First-principles data

- BaNiO₂ [No. 152], ↑↑ spin arrangement: r²SCAN net magnetic moment μ 0.5 μB per atom
- CeRh₂Si [No. 63]: r²SCAN net magnetic moment μ 0.2 μB per atom
- ZrFe₄Si₂ [No. 58]: r²SCAN net magnetic moment μ 1.3 μB per atom
- La₂NiO₄ [No. 64]: GGA-PBEsol net magnetic moment μ 0.1 μB per atom
- UNCl [No. 129], under uniaxial strain of +1% in the [001] direction: HSE net magnetic moment μ 0.7 μB per atom
- Gd2Te4O11 [C2/c]: r²SCAN net magnetic moment μ 0.0 μB per atom
- Mg₃MoN₄ [No. 31]: r2SCAN+rVV10 net magnetic moment μ 0.0 μB per atom
- NiGaSn [No. 129]: r²SCAN net magnetic moment μ 0.0 μB per atom
- NiTi [No. 157]: GGA-PBEsol net magnetic moment μ 0.0 μB per atom
- TiAu3 [Pm-3m]: GGA-PBEsol net magnetic moment μ 0.4 μB per atom
- Co₃Zn [No. 187]: MVS net magnetic moment μ 1.3 μB per atom
- Mg₂NiIrO₆ [No. 146]: r²SCAN net magnetic moment μ 0.1 μB per atom
- LiGdCu2P2 [P-3m1]: r²SCAN net magnetic moment μ 1.2 μB per atom
- K₂ZnZrSe₃S [No. 8]: r²SCAN net magnetic moment μ 0.0 μB per atom
- Mn₃SnAs [No. 115]: HSE net magnetic moment μ 0.0 μB per atom
- Cu₃Mn₃Te₂O₁₆ [No. 8]: r2SCAN+U net magnetic moment μ 0.3 μB per atom